Crystal; Space group; Case; Method; Transverse acoustic velocity vT in polycrystalline form [km s⁻¹]; Debye characteristic temperature from elastic data [K]
monoclinic Ge2 In1 O7 Sc1; C2, monoclinic; in the unit cell of YScGe2O7; GGA-PBEsol; 3.258; 461.6
EuAuP; I-4m2; -; GGA-PBEsol; 1.903; 228.8